{"compound": "gallium arsenide GaAs", "method": "PBE", "unit-cell volume (Z = 4) [Å³]": 189.9}
{"compound": "GaIn₂PAs₂", "space_group": "I4̄m2", "method": "PBE", "unit-cell volume [Å³]": 318.8, "number of formula units Z": 2}
{"compound": "lanthanum cadmium germanide La₂CdGe", "space_group": "Amm2", "method": "PBE", "unit-cell volume (8 atoms) [Å³]": 235.7}
{"compound": "BaPtO3", "space_group": "P63/mmc", "method": "r2SCAN", "unit-cell volume [Å³]": 153.1, "number of atoms in the cell": 10}
{"compound": "BaMgTe2", "space_group": "R3m", "method": "MACE-MPA-0 (machine-learned potential)", "unit-cell volume (hexagonal axes) [Å³]": 416.2, "number of atoms in the cell": 12}
{"compound": "In2O2(CO3)", "space_group": "Cmcm", "method": "HSE06", "unit-cell volume (Z = 4) [Å³]": 353.9}
{"compound": "MnFe4Co4Ni", "space_group": "P4mm", "method": "SevenNet-l3i5 (machine-learned potential)", "unit-cell volume (10 atoms) [Å³]": 111.7, "volume per atom [Å³]": 11.17}
{"compound": "CsZnPH₄Br₄", "space_group": "Pnma", "method": "r2SCAN", "unit-cell volume [Å³]": 1092, "number of atoms in the cell": 44, "volume per atom [Å³]": 24.82}
{"compound": "sodium thallium indium chloride NaTlIn₂Cl₄", "space_group": "P2/m", "method": "vdW-DF2", "unit-cell volume [Å³]": 266.1, "number of formula units Z": 1}
{"compound": "AlHSiO₄", "space_group": "P2/m", "method": "r2SCAN", "unit-cell volume [Å³]": 50.68, "number of atoms in the cell": 7}
{"compound": "Zn3HfZr5N9", "space_group": "Cm", "method": "r2SCAN", "unit-cell volume [Å³]": 439.2, "number of atoms in the cell": 36}
{"compound": "sodium thallium indium oxide Na₄Tl₃InO₈", "space_group": "R3̄m", "method": "r2SCAN", "unit-cell volume (hexagonal axes) [Å³]": 632.2, "number of atoms in the cell": 48}
{"compound": "rocksalt SrS", "space_group": "Fm3̄m", "method": "r2SCAN", "unit-cell volume (Z = 4) [Å³]": 220.7, "volume per atom [Å³]": 27.59}
{"compound": "intermetallic TaCu₅", "space_group": "C2/m", "method": "r2SCAN", "unit-cell volume [Å³]": 152.4, "number of atoms in the cell": 12}
{"compound": "barium hafnium zirconium oxide Ba₆Hf₃ZrO₁₄", "space_group": "Amm2", "method": "PBEsol", "unit-cell volume [Å³]": 745.2, "number of formula units Z": 2, "volume per atom [Å³]": 15.53}
{"compound": "titanium iron germanide Ti₆FeGe₂", "space_group": "P6̄2m", "method": "r2SCAN", "unit-cell volume [Å³]": 140.7, "number of formula units Z": 1}
{"compound": "iron ruthenium oxide FeRuO₄", "space_group": "P2₁/c", "method": "r2SCAN+U", "unit-cell volume [Å³]": 126.4, "number of formula units Z": 2}
{"compound": "InVO4", "space_group": "Cmcm", "method": "mBEEF", "unit-cell volume (Z = 4) [Å³]": 329.9}
{"compound": "D022 VNi3", "space_group": "I4/mmm", "method": "rVV10", "unit-cell volume [Å³]": 91.20, "number of atoms in the cell": 8}
{"compound": "GaY₂BP₄", "space_group": "Pm", "method": "HSE06", "unit-cell volume [Å³]": 154.6, "number of formula units Z": 1}
{"compound": "intermetallic Y₄CuZnGa₂", "space_group": "R3̄m", "method": "r2SCAN", "unit-cell volume (hexagonal axes, 24 atoms) [Å³]": 535.5, "volume per atom [Å³]": 22.31}
{"compound": "Ag2BeSnS4", "space_group": "I-42m", "method": "r2SCAN", "unit-cell volume (Z = 2) [Å³]": 338.6, "volume per atom [Å³]": 21.16}
{"compound": "gallium aluminum oxide Ga₃AlO₆", "space_group": "Cm", "method": "MACE-MPA-0 (machine-learned potential)", "unit-cell volume [Å³]": 210.8, "number of formula units Z": 2, "volume per atom [Å³]": 10.54}
{"compound": "As₂SeTe₂", "space_group": "C2/m", "method": "PBE+D3(BJ)", "unit-cell volume [Å³]": 511.3, "number of formula units Z": 4}